## Y5Sb4Se (I4/mmm, #139)
r2SCAN+rVV10 results
interband ε2 (0.5 eV): 2.1
interband ε2 (0.75 eV): 2.7
interband ε2 (1 eV): 4.2
interband ε2 (1.25 eV): 7.8
interband ε2 (1.5 eV): 7.9
interband ε2 (2 eV): 11